Computed values

DFT-r2SCAN gives monoclinic CoRuSb3As (space group C2/m) a total magnetic moment per atom of 0.00 μB per atom.
HSEsol gives orthorhombic MgS2 (space group Pnnm) a total magnetic moment per atom of 0.00 μB per atom.
r2SCAN+rVV10 gives tetragonal K2HfCl6 (space group I4/m) a mean atomic volume of 26.9 Å³/atom.
DD-RSH-CAM gives orthorhombic LiBH4 (space group Cmc21) a calculated bandgap of 10.26 eV.
EAM (force field) gives trigonal Pt2CuAl (space group P3m1) (remark: without LO-TO splitting) a highest phonon wavenumber at q = 0 (without LO–TO splitting) of 277 1/cm.
DFT-r2SCAN predicts that monoclinic KMoS2 (space group P2/c) has a site magnetic moment (max.) of 1.90 μ_B, a net magnetization of 0.00 T and an energy of the lowest non-ferromagnetic order relative to the ferromagnetic state of -103 meV per magnetic atom.
HSE06@PBE predicts that quartz (SiO2) (space group P3121) (-1.5% (0001) biaxial strain) has a calculated bandgap of 7.76 eV. Experiment gives unstrained SiO2 (quartz, P3121) a band gap of 9.0 eV (approximate).
EAM (force field) predicts that cubic TiNi2Pt (space group Fm-3m) has a frequency of the lowest Γ-point optical mode (negative values denote imaginary frequencies) of 155.4 1/cm.
DFT-r2SCAN predicts that a neutral Ag vacancy in Ag2S (space group Cmcm) has a ΔM_tot per vacancy of 0.00 μ_B.
PET-OMat-S+D3(BJ) (machine-learned potential) predicts that trigonal GaAl2SbP2 (space group P3m1) (remark: without LO-TO splitting) has a highest phonon wavenumber at q = 0 (without LO–TO splitting) of 432 1/cm.
DFT-PBEsol gives tetragonal NaYGe2O6 (space group P4/mmm) (at a pressure of 4 GPa) an a of 3.690 Å, a c lattice constant of 7.475 Å, a theoretical density of 5.760 g/cm³ and a mean nearest-neighbour distance of 1.991 Å.
DFT-PBE gives trigonal ordered Cd0.5Mg0.5S (space group P3m1) a calculated bandgap of 2.01 eV.
r2SCAN+rVV10 predicts that rocksalt RbH (space group Fm-3m) has a total magnetic moment per atom of 0.00 μB per atom.
WC predicts that the (010) facet of orthorhombic AuCuSn2 (space group Pnnm) (7.2 Å slab) has a calculated bandgap of 0.00 eV.
Boltzmann equation in r2SCAN+rVV10 gives orthorhombic K2GaSb2 (space group Pnma) (temperature: 300) a lattice thermal conductivity (κ_xx + κ_yy + κ_zz)/3 at 300 K (r2SCAN, BTE) of 0.45 W/m·K, a 300 K lattice thermal conductivity (LTC) in the lowest-κ direction from r2SCAN Boltzmann transport calculations of 0.42 W/m·K, a ratio of maximum to minimum directional lattice thermal conductivity at 300 K from the Boltzmann transport equation with the r2SCAN functional of 1.13, a mean fractional phonon linewidth ⟨Γ/ω⟩ at T = 300 K from vdW-corrected r²SCAN of 3.3 % and an off-diagonal share of the phonon thermal conductivity at 300 K (r2SCAN including dispersion interactions) of 22 %.
DFT-r2SCAN predicts that VFeAs2 (space group P21/m) has a site magnetic moment (max.) of 2.58 μ_B, a net magnetization of 0.00 T, a modulus of the electron spin polarization P(E_F) of 0.0 % and an energy of the lowest non-ferromagnetic order relative to the ferromagnetic state of -75 meV per magnetic atom.
rev-vdW-DF2 gives B1 LaS (+2% (001) biaxial strain) a (ρλ)_ab of 11.92 10⁻¹⁶ Ω m², a ρ × λ parallel to the c axis of 10.81 10⁻¹⁶ Ω m², a strain energy of 13.12 meV/atom and an avg. in-plane stress (+ = tension) of 4.042 GPa.
r2SCAN+U+rVV10 gives trigonal NaMnTiBr6 (space group P312) a mean atomic volume of 27.8 Å³/atom.
DFT-PBEsol predicts that trigonal HfZr2C3 (space group P-3m1) has a mean atomic volume of 12.6 Å³/atom.
r2SCAN+D3(BJ) gives Mg3ZnTe4 (space group P-43m) a calculated bandgap of 2.45 eV.
r2SCAN+rVV10 predicts that rhombohedral RbBe2F5 (space group R3) has an enthalpy of formation of -3.43 eV atom⁻¹.
r2SCAN+rVV10, harmonic predicts that Li6Ba2Au (space group P4mm) (element: Ba) has a lowest Γ-point optical phonon frequency (r2SCAN, negative if imaginary) of 26 1/cm, a maximum Γ-point phonon frequency ω_max (r²SCAN, no non-analytic term correction) of 354 1/cm, a min. cell-doubling phonon freq. (r2SCAN, imaginary as negative) of -59 1/cm and a highest lattice vibrational frequency from the r2SCAN meta-GGA of 359 1/cm.
DFT-PBEsol predicts that tetragonal Nb2TaRu3 (space group P4/mmm) has a mean atomic volume of 15.5 Å³/atom.
PBE+D3(BJ) gives a sheet of BiNbS2Se2 (space group Pm) (3 layers) an energy of cleavage of 0.43 J/m².
DFT-PBE gives an ultrathin sheet of GeBiSbTe4 a VBM depth below vacuum of 5.05 eV.
Boltzmann equation in r2SCAN gives orthorhombic RaPt2O4 (space group Pnma) (temperature: 300) a lattice thermal conductivity (κ_xx + κ_yy + κ_zz)/3 at 300 K (r2SCAN, BTE) of 10.18 W/m·K, a smallest principal value of the lattice thermal conductivity tensor at 300 K calculated with the r²SCAN functional of 3.10 W/m·K, a lattice thermal conductivity anisotropy κ_max/κ_min at 300 K (r2SCAN) of 6.5, a r2SCAN average phonon linewidth-to-frequency ratio at 300 K of 0.8 % and a Wigner coherence term as a fraction of the total lattice thermal conductivity at 300 K (r2SCAN, Boltzmann transport) of 2 %.
DFT-r2SCAN predicts that trigonal Na2PbS2 (space group P-3m1) has a Fröhlich coupling constant for electrons of 2.34, a binding energy of the large electron polaron of 55.0 meV, a hole Fröhlich coupling constant α of 3.85, a large hole polaron binding energy of 92.1 meV, a high-frequency dielectric constant ε_∞ used in the polaron model of 5.73 and a zero-frequency permittivity ε(0) used in polaron modelling of 47.1.
DFT-r2SCAN gives tetragonal ZrHfCN (space group P4/mmm) a frequency of the lowest Γ-point optical mode (negative values denote imaginary frequencies) of 184.6 1/cm.
DFT-r2SCAN gives orthorhombic Fe3CoBe2 (space group Fmm2) a theoretical density of 6.76 g/cm³, an E_hull (compound itself excluded from the hull) of 119 meV/atom, a cohesive energy per atom of 4.47 eV atom⁻¹ and an electronic density of states at the Fermi level N(E_F) of 0.45 per eV per atom.
DFT-r2SCAN predicts that CaGaGe (space group P63/mmc) has a bandwidth of hyperbolic dispersion of 0.00 eV, a chroma C* of 2, a lightness L* of 77, a CIELAB red–green component of 1, a b* value of 2 and a minimum ħω_p over polarizations of 1.84 eV.
MACE-MPA-0 (machine-learned potential) gives cubic CaMg4Sc (space group F-43m) a frequency of the lowest Γ-point optical mode (negative values denote imaginary frequencies) of 92.92 1/cm.
DFT-HSE06 gives orthorhombic NaAlTe2 (space group Pna21) a total magnetic moment per atom of 0.00 μB per atom.